Zn12Sb5As3O24 (P1) by DFT-r2SCAN -> unit cell volume 705.2 Å³, number of atoms in the cell 44, volume per atom 16.03 Å³
C6H6N2O4Se (No. 9) by r2SCAN+D3(BJ) -> cell volume 794.6 Å³, number of atoms in the cell 76
As1 Hg1 In1 Se1 (No. 160) by PET-OMAD-S (machine-learned potential) -> volume of the unit cell (hexagonal axes) 342.3 Å³, number of atoms in the cell 12
Ba2Pt2Sb (C2/c) by r2SCAN+rVV10 -> unit cell volume (20 atoms) 536.8 Å³
C2 Mo1 V2 (No. 166) by PET-OMAD-S (machine-learned potential) -> cell volume V (hexagonal axes, 15 atoms) 157.1 Å³
Al1 Ga1 Mg1 O4 (No. 91) by DFT-r2SCAN -> unit cell volume 276.9 Å³, number of atoms in the cell 28
MnSeS (Pmn21) by DFT-r2SCAN -> volume of the unit cell (6 atoms) 123.2 Å³, volume per atom 20.53 Å³
As2 Cd3 P1 Rb1 Zn1 (No. 25) by PBEsol+D3(BJ)+U -> cell volume V (Z = 1) 182.5 Å³
Pb5Se6 (R-3m) by rev-vdW-DF2 -> unit-cell volume (hexagonal axes, 33 atoms) 946.0 Å³
gallium orthoniobate (No. 82) by DFT (LDA) -> unit-cell volume 292.7 Å³, number of atoms in the cell 12, volume per atom 24.39 Å³
N2 Ti1 W1 (No. 164) by DFT-PBEsol -> volume of the conventional unit cell 38.92 Å³, number of atoms in the cell 4, volume per atom 9.730 Å³
Ta1 Ti1 W6 (No. 47) by DFT-PBEsol -> cell volume (8 atoms) 126.7 Å³